Simulation summary

## Ag3SbSe2S2 in C2, Sr substitutional on Ag (Sr_Ag), site 2a at 0 0 0, in the growth that favours it most
r2SCAN+rVV10 with HSE06 band edges results
remark: further charges may be stable
formation energy in the +1 charge state with the Fermi level at the valence band maximum: 0.59 eV
formation energy in the 0 charge state with the Fermi level at the valence band maximum: 1.66 eV

## orthorhombic Y2TiO5 in Pnma, Ti on Y's site, site 4c at 0.14 0.25 0.56, in the growth that favours it most
r2SCAN with HSE06 band edges results
formation energy in the +2 charge state with the Fermi level at the valence band maximum: -2.87 eV
formation energy in the +1 charge state with the Fermi level at the valence band maximum: -2.28 eV
formation energy in the 0 charge state with the Fermi level at the valence band maximum: 1.47 eV
formation energy in the -1 charge state with the Fermi level at the valence band maximum: 6.59 eV